AgPdCrO4 [Imma] was studied in r²SCAN+U, where its rms vibrational amplitude of Cr in the a direction at 298 K equals 0.067 Å, its r.m.s. amplitude of vibration of chromium parallel to the b axis at 298 K equals 0.068 Å, its rms vibrational amplitude of chromium in the c direction at 298 K equals 0.068 Å, its rms vibrational amplitude of O in the a direction at 298 K equals 0.079 Å, its r.m.s. amplitude of vibration of oxygen parallel to the b axis at 298 K equals 0.077 Å and its rms vibrational amplitude of oxygen in the c direction at 298 K equals 0.078 Å. Within r2SCAN, Au10LaBa [Pmmm] is found to have a calculated VBM–CBM gap of 0.00 eV. The Cl-Cu pair (Cl_O–Cu_Zn) in wurtzite zinc oxide was studied in HSE06, where its defect magnetic moment μ in the q = +1 state equals 1 μB and its defect magnetic moment μ in the q = 0 state equals 0 μB. When Ga0.25In0.75As (alloy, F-43m) is measured, the thermal conductivity is 0.08 W/(cm K) (polycrystal, 300 K). luzonite-type In3GaAs4 [P-43m] was studied in r2SCAN, where its lowest q = 0 optical phonon frequency ν_opt (minus sign if imaginary) equals 54.40 cm^-1, its lattice thermal conductivity at 300 K, averaged over x, y and z equals 17.58 W/(m K) and its average κL at 300 K (isotopically pure) equals 17.62 W/(m K). Within r2SCAN, Al7Cu5Zr [Imm2] is found to have an optical dielectric constant (real part, 633 nm) of 4.8 and an optical dielectric constant (imaginary part, 633 nm) of 29. Within r²SCAN+rVV10, antiperovskite rubidium auride oxide (remark: has imaginary modes) is found to have a most negative vibrational frequency of the lattice of -20 cm^-1. CdKSeF [P6_3mc] was studied in r²SCAN+rVV10, where its main component Vzz of the EFG tensor at K equals 2.08 ×10²¹ V/m², its ηQ(K) equals 0.00, its magnitude of e²qQ/h at the K site equals 3.03 MHz, its highest ν_NQR(K) equals 1.51 MHz, its main component Vzz of the EFG tensor at Cd equals 3.71 ×10²¹ V/m² and its ηQ(Cd) equals 0.00. monolayer Bi2Se3 stacked on monolayer antimonene was studied in r²SCAN+rVV10 (remark: unreliable, as it has next to no gap), where its areal binding energy equals 13.14 meV/Å^2, its van der Waals gap equals 3.483 Å and its interfacial dipole step ΔV equals 0.165 eV. N-type carriers in hexagonal perovskite Nb4Ba5O15 was studied in r²SCAN+SOC, where its maximum power factor per unit relaxation time (PF/τ) at 300 K equals 15 ×10¹⁰ W/(m K² s), its maximum power factor per unit relaxation time (PF/τ) at 600 K equals 33 ×10¹⁰ W/(m K² s) and its maximum power factor per unit relaxation time (PF/τ) at 900 K equals 46 ×10¹⁰ W/(m K² s). MgTeSe4 [P2/c] was studied in PBEsol, where its bulk modulus B0 equals 40 GPa. Experiment gives SiO2 (amorphous) a surface ionisation energy of 9.4 eV. Within HSE06, the (111) face of silica (SiO2) [I-43m] (terminated by a half layer of O, with Si2O beneath, from the bulk band edges) is found to have a VBM depth below vacuum of 10.46 eV. Cr2InBS6 [Pna2_1] was studied in r²SCAN+rVV10, where its mass density equals 3.96 g/cm3, its decomposition energy ΔEd (compound minus competing phases) equals 54 meV/atom and its cohesive energy per atom equals 4.28 eV atom⁻¹. The B-N pair (B_C–N_C) in 3C-silicon carbide was studied in r2SCAN, where its E(d = 4.36 Å) − E(nearest pair) for q = 0 (lowest found) equals 0.19 eV. RhLaGeSi [P2_1/m] was studied in r2SCAN, where its optical dielectric constant (real part, 633 nm) equals 4.1 and its optical dielectric constant (imaginary part, 633 nm) equals 16. Within r²SCAN+U+rVV10, ordered TiI1.5Cl0.5 [Pmn2_1] is found to have an electron effective mass along the a axis of 4.5 mₑ, an effective mass of electrons along the crystallographic b axis of 5.9 mₑ and an electron effective mass along the c axis of 15 mₑ. AgHf(BO3)2 [C2/c] was studied in r2SCAN, where its mean atoms-in-molecules (AIM) charge on Ag equals 1.06 e, its mean atoms-in-molecules (AIM) charge on Hf equals 2.80 e, its mean atoms-in-molecules (AIM) charge on B equals 2.42 e and its mean atoms-in-molecules (AIM) charge on O equals -1.45 e. magnesium tetraphosphide (MgP4) [P2_1/c] was studied in r2SCAN, where its average energy of the polar longitudinal-optic modes equals 29 meV. In6Pd4La [I-42m] was studied in r2SCAN, where its n(La 5d) per atom summed over filled states equals 2.1, its mean energy of the filled lanthanum 5d states measured from the Fermi level equals -2.23 eV, its n(La 4f) per atom summed over filled states equals 0.2, its mean energy of the filled lanthanum 4f states measured from the Fermi level equals -1.49 eV, its n(Pd 4d) per atom summed over filled states equals 9.3 and its mean energy of the filled palladium 4d states measured from the Fermi level equals -3.27 eV. Within HSE06, the Zn-H pair (Zn_Sn–H_i) in rutile tin dioxide [P4_2/mnm] is found to have a defect magnetic moment μ in the q = 0 state of 1 μB and a defect magnetic moment μ in the q = -1 state of 0 μB. A Hg dopant on a Zn site in chalcopyrite zinc silicon phosphide [I-42d] (1 of 10 replaced) was studied in r²SCAN+rVV10 (remark: doubtful: it includes the strain energy of another functional's geometry), where its energy of substitution equals 1.21 eV. BiIn2Au2Sb [P-4m2] was studied in PET-OMat-S (machine-learned potential), where its cell volume per atom equals 26.6 Å³ per atom. Within HSE06, Sm2(C4O4)3·4H2O [P21/c] (remark: 4f levels left out) is found to have a calculated direct gap Eg^dir of 4.09 eV. A Ce dopant on a Sr site in RhInSr3O6 [R-3c] was studied in r²SCAN with HSE06 band edges (remark: further charges may be stable), where its double donor level (2+/1+) above Ev equals 1.32 eV, its double donor level (2+/1+) below Ec equals 2.00 eV, its donor level (1+/0) above Ev equals 2.81 eV and its donor level (1+/0) below Ec equals 0.51 eV. Within r2SCAN, Ga3InP2Sb2 [P3m1] ((0001) biaxial strain, ε = +1.5%) is found to have a lowest q = 0 optical phonon frequency ν_opt (minus sign if imaginary) of 40.24 cm^-1. MoW2Ti3B4 [Amm2] was studied in r2SCAN, where its mass density equals 9.56 g/cm3, its decomposition energy ΔEd (compound minus competing phases) equals 41 meV/atom, its cohesive energy per atom equals 6.72 eV atom⁻¹ and its DOS at the Fermi level equals 0.32 per eV per atom. Bi3Y8Te4Se [R-3m] was studied in r²SCAN+rVV10 (remark: metallic, and in good metals electrons carry most of the heat), where its bulk/shear modulus ratio equals 1.79, its longitudinal acoustic velocity equals 4.10 km s⁻¹, its vt equals 2.32 km s⁻¹, its Debye-averaged speed of sound equals 2.58 km s⁻¹, its ΘD equals 250 K and its minimum lattice contribution to the thermal conductivity equals 0.51 W/(m K). Sc2CdS4 thiospinel was studied in r²SCAN+rVV10, where its bulk modulus B0 equals 79 GPa. CuZr2Sc [P4mm] was studied in r2SCAN, where its magnetic moment on the scandium atom equals 0.18 μB. PbPtSr [P6_3/mmc] was studied in PBEsol (remark: doubtful: it relaxed to a cell whose proportions differ from the given one's by over 8%), where its density of states within about 0.2 eV of the Fermi energy equals 0.440 states/eV per atom and its energy per atom referenced to the P213 structure equals -31.89 meV/atom. MgBr2(0001) [P-3m1]/BeTe(110) [F-43m] was studied in r²SCAN+rVV10, where its work of interfacial separation equals 0.164 J m⁻², its minimum distance across the interface d_min equals 3.84 Å and its interface dipole barrier equals -0.0275 eV. Ag2GeF7 [C2/c] was studied in r2SCAN (remark: has imaginary modes), where its most negative vibrational frequency of the lattice equals -30 cm^-1, its max. phonon frequency equals 656 cm^-1 and its highest LO phonon frequency at Γ equals 656 cm^-1. AlTi3C [Cmcm] was studied in r2SCAN, where its electronic density of states at the Fermi level N(EF) equals 0.66 per eV per atom.